DFT results

Sc2MgAu2Zn2Al (P-4m2) | DFT-r2SCAN | bandwidth of hyperbolic dispersion 0.00 eV | average interband ε₂ between 800 and 2500 nm 33
Ta5W4Au (P4/mmm) | DFT-r2SCAN | bandwidth of hyperbolic dispersion 0.00 eV | average interband ε₂ between 800 and 2500 nm 50
tetragonal Au₃Ba₂In₄Sb (P-4m2) | DFT-r2SCAN | bandwidth of hyperbolic dispersion 0.00 eV | average interband ε₂ between 800 and 2500 nm 44
Nb3Pd (Cmmm) | DFT-r2SCAN | bandwidth of hyperbolic dispersion 0.00 eV | average interband ε₂ between 800 and 2500 nm 58
orthorhombic Cu₃Ga₈Pt₂ (Cmmm) | DFT-r2SCAN | bandwidth of hyperbolic dispersion 0.00 eV | average interband ε₂ between 800 and 2500 nm 43
tetragonal Ga₄PdPt₃Sr₂ (P-4m2) | DFT-r2SCAN | bandwidth of hyperbolic dispersion 0.00 eV | average interband ε₂ between 800 and 2500 nm 45
orthorhombic InIr₂Y₆ (Immm) | DFT-r2SCAN | bandwidth of hyperbolic dispersion 0.00 eV | average interband ε₂ between 800 and 2500 nm 35
tetragonal AcAu₃Si (I4mm) | DFT-r2SCAN | bandwidth of hyperbolic dispersion 0.00 eV | average interband ε₂ between 800 and 2500 nm 32